Computed values

Within M06-SX, Zr₂Ni₄ZnAl intermetallic in P3̄m1 is found to have a conventional cell volume of 115.3 Å³ and a number of atoms in the cell of 8. Within SevenNet-0 (machine-learned potential), CoPtFe2 in Pmmm is found to have a conventional cell volume of 49.19 Å³, a number of atoms in the cell of 4 and a volume per atom of 12.30 Å³. copper chromium vanadium oxide (CuCr₂VO₆) in R3 was studied in DFT-r2SCAN, where its conventional cell volume (hexagonal axes) equals 291.3 Å³ and its number of atoms in the cell equals 30. Within SevenNet-l3i5 (machine-learned potential), ordered Cd₀.₅Zn₀.₅S₀.₅Se₀.₅ in P3m1 is found to have a conventional cell volume of 298.0 Å³ and a number of atoms in the cell of 12.